Computed values

triclinic Mg₅NiRh₅P [P1], large pair separation
functional: r2SCAN meta-GGA
remark: doubtful: the reference from which the result counts may be unsound
pairwise interaction energy ΔE_int (positive = repulsive): 0.112 eV

In7SnAs5Sb [P1], close pair
functional: HSE06 hybrid DFT
remark: doubtful: it includes the strain energy of another functional's geometry
pairwise interaction energy ΔE_int (positive = repulsive): -0.398 eV

monoclinic CdIn₇Se₈ [Cm], large pair separation
functional: PET-OMat-S+D3(BJ) (machine-learned potential)
pairwise interaction energy ΔE_int (positive = repulsive): 0.321 eV